DFT results

* C16H20Cl2N4O4 (C2): hybrid DFT (HSE06) calculated minimum direct energy gap 4.62 eV, calculated band gap in the presence of spin-orbit coupling 4.51 eV
* monoclinic Ag3Pd3GaO8 (No. 12): hybrid DFT (HSE06) calculated minimum direct energy gap 1.34 eV
* rhombohedral Ba4ZrO6 (No. 167): GW (G0W0@r2SCAN) calculated minimum direct energy gap 4.99 eV, renormalisation factor Z at the valence-band maximum 0.76, spectral weight of the quasiparticle peak at the CBM 0.83, calculated band gap in the presence of spin-orbit coupling 4.99 eV, calculated direct band gap with SOC 4.99 eV
* tetragonal Ba2CuSi2O7 (No. 113): hybrid DFT (HSE06) calculated minimum direct energy gap 3.93 eV
* rhombohedral C8H24As6BiN2RbS12 (No. 148): hybrid DFT (HSE06) calculated minimum direct energy gap 3.04 eV, calculated band gap in the presence of spin-orbit coupling 2.50 eV, calculated direct band gap with SOC 2.72 eV
* triclinic C20H36N4O10 (No. 2): hybrid DFT (HSE06) calculated minimum direct energy gap 6.10 eV, calculated band gap in the presence of spin-orbit coupling 6.03 eV
* orthorhombic RbPbNpO6 (No. 74): DFT (r2SCAN) calculated minimum direct energy gap 1.24 eV, calculated band gap in the presence of spin-orbit coupling 0.83 eV
* orthorhombic InAsTe (No. 62): hybrid DFT (HSE06) calculated minimum direct energy gap 0.77 eV
* rhombohedral In4Sn3O12 (No. 146): hybrid DFT (HSE06) calculated minimum direct energy gap 2.64 eV; vs experiment: In4Sn3O12 (R-3): optical gap = 3.5 eV (rough estimate from transmission spectrum, degenerate n-type sputtered film, optical transmission)
* rhombohedral ordered In0.5Al0.5Sb (No. 160): hybrid DFT (HSE06) calculated minimum direct energy gap 1.11 eV, density 4.99 g cm⁻³, ΔE vs. competing phases 17 meV atom⁻¹
* orthorhombic NaSn(HPO4)F (No. 62): hybrid DFT (HSE06) calculated minimum direct energy gap 4.96 eV, calculated band gap in the presence of spin-orbit coupling 4.51 eV, calculated direct band gap with SOC 4.94 eV
* cubic Li2ZnMn3O8 (No. 198): hybrid DFT (HSE06) calculated minimum direct energy gap 3.62 eV
* C13H16FN5O2S2 (P-1): r2SCAN+rVV10 calculated minimum direct energy gap 3.34 eV
* CaB2O4 (Pbcn): hybrid DFT (HSE06) calculated minimum direct energy gap 7.31 eV
* rhombohedral molybdenum diselenide (MoSe2) (No. 160): HSE06+D3 calculated minimum direct energy gap 2.11 eV, density 7.47 g cm⁻³, ΔE vs. competing phases -239 meV atom⁻¹; vs experiment: MoSe2 (2H, P63/mmc): smallest direct gap = 1.69 eV (single crystal, 77 K, A exciton series limit, E perpendicular to c, exciton absorption series); MoSe2 (P63/mmc): density = 6.9 g/cm³
* rhombohedral SrCa2PuO6 (No. 146): hybrid DFT (HSE06) calculated minimum direct energy gap 2.79 eV